Calculated properties

With r2SCAN+rVV10, we obtain for cubic ZrN(100) on a hexagonal Ti(10-10) substrate an interface separation energy of 3.30 J/m2, a smallest cross-interface atomic separation of 2.15 Å and a Φ(ZrN) − Φ(Ti) of -1.88 eV.
Calculations on V<sub>2</sub>ThBaO<sub>8</sub> in P-3m1 with r2SCAN yield a conduction-band effective mass of 2.50 mₑ.
Calculations on Ni4PtSe8 in C2/m with r2SCAN yield a largest magnetic moment from the spin density integrated over an atomic sphere of 0.26 μ_B.
Calculations on Mg(H<sub>2</sub>PO<sub>4</sub>)<sub>2</sub>·2H<sub>2</sub>O in P2<sub>1</sub>/c with r2SCAN+rVV10 yield an energy above the convex hull of 0.0 meV atom⁻¹, an atomization energy per atom of 4.44 eV/atom and a mass density of 2.31 g cm⁻³.
Calculations on AcLi<sub>2</sub>KSb<sub>2</sub> in P-3m1 with r2SCAN+rVV10 yield an energy above the convex hull of 0.0 meV atom⁻¹, an atomization energy per atom of 3.24 eV/atom, a mass density of 4.84 g cm⁻³ and a spin-orbit-corrected formation energy per atom of -0.978 eV/atom.
When Ni2Si (Pnma) is measured, the band gap is 0 eV (metallic, no gap). Calculations on hexagonal Ni<sub>2</sub>Si with HSE06 yield a calculated band gap of 0.00 eV.
With r2SCAN+U, we obtain for PuAgK<sub>2</sub>Cl<sub>6</sub> in P2<sub>1</sub>/c an energy above the convex hull of 30 meV atom⁻¹ and a mass density of 3.71 g cm⁻³.
With PET-OMat-S (machine-learned potential), we obtain for TlNiCoMn in F-43m a wavenumber of the lowest-lying optical phonon at the Brillouin zone centre (negative if imaginary) of 164.8 cm-1.